Calculated properties

Cd on Ag's site in Ag7PS6 [P213] (site 12b at 0.02 0.35 0.32, in the growth that favours it most) was studied in r2SCAN with HSE06 band edges (remark: further charges may be stable), where its formation energy with Fermi level in mid gap equals 0.29 eV.
Within r2SCAN with HSE06 band edges, F on O's site in scheelite-type ScVO4 [I41/a] (in the growth that favours it most) (remark: further charges may be stable) is found to have a formation energy with Fermi level in mid gap of -0.01 eV.
An iron atom occupying a scandium lattice site in CaAgScS3 [P21/m] (in the growth regime where the defect forms most readily) was studied in r2SCAN with HSE06 band edges, where its formation energy with Fermi level in mid gap equals 0.36 eV.
Within r2SCAN with HSE06 band edges, a nitrogen atom occupying an oxygen lattice site in Ca4Si2O7F2 [P21/c] (4e site at (0.44, 0.23, 0.62), most favorable growth conditions for the defect) (remark: further charges may be stable) is found to have a formation energy with Fermi level in mid gap of 1.37 eV.
Within r2SCAN+rVV10 with HSE06 band edges, Tb on Al's site in Al2BiSb [I-42d] (in the growth that favours it most) is found to have a formation energy with Fermi level in mid gap of 1.91 eV.
Within r2SCAN+rVV10 with HSE06 band edges, interstitial silver in YAgTe2 [P-421m] (in the growth regime where the defect forms most readily) is found to have a formation energy with Fermi level in mid gap of 0.79 eV.
Within r2SCAN with HSE06 band edges, hydrogen at an interstitial site in BeGeP2 [I-42d] (in the growth regime where the defect forms most readily) is found to have a formation energy with Fermi level in mid gap of 1.93 eV.
Within r2SCAN with HSE06 band edges, Tm on Ag's site in AgInW2O8 [P2/c] (in the growth that favours it most) (remark: further charges may be stable) is found to have a formation energy with Fermi level in mid gap of 0.71 eV.